Simulation summary

When Ti6Sn2N in Fm-3m is calculated with r²SCAN, the real part of the dielectric constant at a wavelength of 633 nm is 0.85 and the ε_2 at 633 nm is 21.
We ran r²SCAN on NbPd4Pt2 in P1 and found that its density of states at the Fermi energy is 0.60 per eV per atom.
We ran r2SCAN+rVV10 with HSE06 band edges on InOBr on MoS2 and found that its barrier height for electrons going from MoS2 to InOBr is -0.112 eV.
We ran r²SCAN on Zn3MnS4 in P3m1 and found that its largest atomic magnetic moment is 4.11 μ_B, its saturation magnetisation μ_0M_s is 0.00 T and its energy gain of the FM state over the most stable alternative spin configuration is -134 meV per magnetic atom.
When Ba8AuSb5 in I-4 is calculated with r2SCAN+rVV10, the bulk modulus divided by modulus of rigidity is 1.69, the speed of sound (longitudinal) is 3.03 km/s, the transverse speed of sound is 1.74 km/s, the Debye-averaged speed of sound is 1.94 km/s, the T_D is 168 K and the κ_ph,min is 0.31 W m-1 K-1.
We ran r²SCAN on BaYRu4As4 in P4/mmm and found that its G is 57 GPa and its Young modulus is 144 GPa.
When LuYAsSb in R3m (keeping the LaYAsSb lattice) is calculated with MACE-MPA-0 (machine-learned potential), the bulk elastic modulus is 41 GPa.
When TiSiO4 (titanium orthosilicate) in Cmmm is calculated with LDA (remark: without LO-TO splitting), the highest Γ-point phonon frequency is 875 cm-1.
We ran r²SCAN on Ag3Au2Zn8 in R-3m and found that its average partial charge on silver by Bader partitioning is -0.11 e, its average partial charge on gold by Bader partitioning is -0.61 e and its average partial charge on zinc by Bader partitioning is 0.19 e.
When LaNiPdGe2 in I-4m2 is calculated with r²SCAN, the 5d orbital population per La atom (occupied states) is 2.1, the centroid of the occupied La 5d PDOS (E_F = 0) is -2.53 eV, the 4f orbital population per La atom (occupied states) is 0.2, the centroid of the occupied La 4f PDOS (E_F = 0) is -2.03 eV, the 3d orbital population per Ni atom (occupied states) is 8.9 and the centroid of the occupied Ni 3d PDOS (E_F = 0) is -1.65 eV.
When CuFe2F8·2H2O in C2/c is calculated with r2SCAN+U and HSE06, the high-frequency dielectric constant is 2.39, the ionic contribution to the dielectric constant is 5.13, the n is 1.55, the double refraction is 0.020, the reflectivity below the band gap is 0.046 and the α_e is 13.9 Å³ per formula unit.
We ran r²SCAN on SrGe6N8 in Imm2 and found that its bulk modulus (K) is 118 GPa.
We ran r²SCAN on SrCoRuSi2 in I-4m2 and found that its average partial charge on strontium by Bader partitioning is 1.38 e, its average partial charge on cobalt by Bader partitioning is -0.40 e, its average partial charge on ruthenium by Bader partitioning is -1.31 e and its average partial charge on silicon by Bader partitioning is 0.16 e.
We ran r²SCAN on the (111) surface of Mn2Rh6B in Fm-3m (17.9-Å-thick slab) and found that its ⟨d_NN⟩ is 2.188 angstrom, its slab thickness between the outermost nuclei is 15.84 angstrom and its minimum nearest-neighbour distance is 2.010 angstrom.
When ScRhSn2 in Cmcm is calculated with r²SCAN, the Sc 3d contribution to N(E_F) in states per eV per Sc atom is 0.74, the Rh 4d contribution to N(E_F) in states per eV per Rh atom is 0.44, the Sn 5s contribution to N(E_F) in states per eV per Sn atom is 0.069 and the Sn 5p contribution to N(E_F) in states per eV per Sn atom is 0.21.
We ran r²SCAN on CsNa2CdF5 in Immm and found that its ΔH_f is -2.8 eV atom⁻¹.
When AuAlS2 in Cmme is calculated with r2SCAN+rVV10, the hole DOS mass m_dh is 2.5 m0, the N_v at room temperature is 1e+20 cm^-3 and the energy separation ΔE to the next valence band is 0.20 eV.
We ran HSE on the (100) surface of FePtNi2 in I4/mmm (5.5-Å-thick slab) and found that its theoretical E_gap is 0.0 eV.
We ran r2SCAN+rVV10 on amorphous In26Al6.3Ga4.3Sn2.8O60.6 (remark: a learned potential made the glass) and found that its dens. is 6.09 g/cm3.
We ran r2SCAN+rVV10 on Ba2SnTe4 in P21/m and found that its average partial charge on barium by Bader partitioning is 1.44 e, its average partial charge on tin by Bader partitioning is 0.77 e and its average partial charge on tellurium by Bader partitioning is -0.91 e.
When CaIrVO6 in C2/c is calculated with r²SCAN, the Curie–Weiss temperature is -40 K.
We ran r2SCAN+U on Tl3MoF7 in Cm and found that its Curie–Weiss temperature is 0.31 K.
When KBaHI2 in P4/nmm is calculated with r2SCAN+rVV10, the Ba quadrupolar coupling magnitude is 35.2 MHz, the highest nuclear quadrupole resonance frequency of barium is 17.6 MHz, the zz component of the H electric-field-gradient tensor in its principal axis system is -0.061 ×10²¹ V/m², the H-site field-gradient asymmetry parameter is 0.00, the H quadrupolar coupling magnitude is 0.0042 MHz and the highest nuclear quadrupole resonance frequency of hydrogen is 0.0032 MHz.
We ran r²SCAN on the (010) surface of Tl2Cu(SeO4)2·6H2O Tutton's salt (O-terminated, with H beneath) and found that its surface energy is 0.2 J/m2.